Calculated properties

With r2SCAN+rVV10, we obtain for CsBa₂LaPt₂Zn₂C₁₂ in P-3m1, #164 a mean surface energy of the equilibrium morphology of 0.84 J/m^2, an area fraction of the dominant facet family in the Wulff shape of 66 %, an equilibrium morphology flatness of 3.94, an elongation of the equilibrium crystal shape of 1, an equilibrium morphology sphericity of 0.68 and a 5 nm particle formation energy of -0.190 eV atom⁻¹. With r2SCAN+rVV10, we obtain for Ti3TaIn2 in Cmmm a mean surface energy of the equilibrium morphology of 1.875 J/m^2, an equilibrium morphology flatness of 1.24, an elongation of the equilibrium crystal shape of 1.01, an equilibrium morphology sphericity of 0.93 and a 5 nm particle formation energy of 0.081 eV atom⁻¹.